First-principles data

When Cr5Cu [Cmmm] is calculated with DFT-HSE06, the computed electronic band gap is 0.00 eV.
When Sc4GaSiN2 [P-6m2] is calculated with DFT-r2SCAN, the n(Si 3p) per atom summed over filled states is 3.0, the band center ε_3p − EF of occupied Si states is -2.51 eV, the n(N 2p) per atom summed over filled states is 4.2 and the band center ε_2p − EF of occupied N states is -4.09 eV.
When HfGeTe4 [Cmc21] is calculated with r²SCAN+D4, the lattice contribution to the thermal conductivity along a at 300 K (Boltzmann transport, r2SCAN functional) is 6.32 W/(m K), the lattice thermal cond. κ_latt ∥ b (T = 300 K, r2SCAN, Boltzmann eq.) is 0.75 W/(m K), the c-axis κ_lat at 300 K from first-principles Boltzmann transport (r²SCAN) is 2.36 W/(m K), the 4-phonon to total scattering rate ratio for heat-carrying modes (phonon BTE, r2SCAN, 300 K) is 4.7 %, the cutoff MFP giving half of the total lattice thermal conductivity at 300 K by the BTE with the r2SCAN meta-GGA is 40.9 nm and the directionally averaged lattice thermal conductivity κl at 300 K for a monoisotopic composition (Peierls–Boltzmann equation, r2SCAN) is 3.19 W/(m K).
We ran r²SCAN with HSE06 band edges on a Sn-on-Ca antisite defect (Sn_Ca) in CaSnO3 [R-3] (remark: further charges may be stable) and found that its (0/+2) charge transition level above the VBM is 3.39 eV and its (0/+2) charge transition level below the CBM is 1.40 eV.
When AgBi4F13 [I-4] is calculated with r²SCAN shifted to the HSE06 gap, the static refractive index n(0) is 1.78, the electronic dielectric constant is 3.18, the n at 589 nm is 1.81, the birefringence in the long-wavelength limit is 0.010, the refractive-index anisotropy at 589 nm is 0.011 and the constringence is 48.
When PbMg3SeTe3 [P3m1] is calculated with PET-MAD-S 1.6 (machine-learned potential), the formation enthalpy is -0.95 eV per atom.
We ran r²SCAN+U on BaMnNpO5 [C2/c] and found that its total magnetic moment per atom is 0.75 μB/atom.
We ran DFT-r2SCAN on LaPt2SnSi [P4/nmm] and found that its EFG Vzz (Si) is -1.23 ×10²¹ V/m² and its Si quadrupolar asymmetry parameter ηQ is 0.00.
We ran r²SCAN+U on BaFeF4 [Cmc21] and found that its energy above hull (E_hull) is 0.0 meV atom⁻¹ and its mass per unit volume is 4.88 g cm⁻³. As measured, it has a density of 4.74 g/cm³.
When Hf2TiNi2Rh2As4 [Pm] is calculated with DFT-r2SCAN (remark: without LO-TO splitting), the highest Γ-point phonon frequency is 299 1/cm.
When SrTa2Sb2O9 [Fmm2] is calculated with DFT-PBEsol, the cell volume per atom is 13.8 Å^3/atom.
When Pt2NiCoAl6 [P3m1] is calculated with r²SCAN+rVV10, the cell volume per atom is 14.7 Å^3/atom.